film of Ni2Ge on Ga2AsSb (001) by r2SCAN with HSE06 band edges (remark: this method failed a lab check: a barrier's change between two contacts on one III–V crystal; this method failed a lab check: a barrier's change between two nitrides or other such compounds on Si or Ge) => n-type SBH 0.22 eV, p-type SBH 0.19 eV
fcc iridium in Fm-3m, -3% isotropic strain within the (110) plane by DFT-PBEsol => D(E) averaged from about 0.2 eV below to about 0.2 eV above EF 0.860 states/eV per atom, average vF 8.167 10⁵ m/s, energy relative to the unstrained structure 71.94 meV/atom, half-trace of the in-plane stress tensor (compression negative) -28.47 GPa
Cu3Sn in I4/mmm by DFT-r2SCAN => E_form 0.1 eV atom⁻¹; vs experiment: Cu3Sn (phase not stated): formation enthalpy = -8 kcal/mol (298 K)
orthorhombic intermetallic LaCo4Ru in Cmmm, (110)-oriented surface by DFT-r2SCAN => specific surface energy 1.8 J/m²
orthorhombic intermetallic CaMg4Ir in Pmma, cobalt substituting for iridium, substitution level 1/4 by DFT-HSE06 => D(E) averaged from about 0.4 eV below to about 0.4 eV above EF 0.435 states/eV per atom
La12BiMg3Al5Se27 in P1 by DFT-r2SCAN => energy above the lowest-energy combination of other phases 22 meV/atom
BAs (111)B (F-43m) on a ScAl3C3 (0001) (P6_3/mmc) substrate by r2SCAN+rVV10 with HSE06 band edges => VBM of BAs relative to ScAl3C3 0.70 eV, CBM of BAs relative to ScAl3C3 1.73 eV
triclinic ZnGa2TeSe3 in P1 by r2SCAN+rVV10 => ΔE_hull 13 meV/atom, E_coh per atom 3.29 eV atom⁻¹, density 5.33 g/cc, ΔEf with SOC -0.666 eV atom⁻¹